## intermetallic CoPt₄Cu₃ (space group P3m1, no. 156)
PBEsol results
cell volume (8 atoms): 106.9 Å³

## LiAuSe (space group Cmme)
r2SCAN+rVV10 results
cell volume: 254.5 Å³
number of atoms in the cell: 12
volume per atom: 21.21 Å³

## stannite CuZn2InS4 (space group I-42m)
PET-MAD-S 1.6 (machine-learned potential) results
cell volume: 326.3 Å³
number of atoms in the cell: 16

## cesium yttrium cadmium iodide (CsYCdI₆) (space group P312, no. 149)
PET-OMAD-S+D3(BJ) (machine-learned potential) results
remark: doubtful: it relaxed to a cell whose proportions differ from the given one's by over 8%
cell volume: 386.4 Å³
number of formula units Z: 1